AgSbTe (space group P-1, #2) was studied in HSE06 with spin-orbit coupling, where its ΔkW of the Weyl points nearest EF (HSE06) equals 0.00 Å⁻¹ and its log10 of the conduction electron concentration in cm⁻³ at 300 K (HSE06) equals 17.8.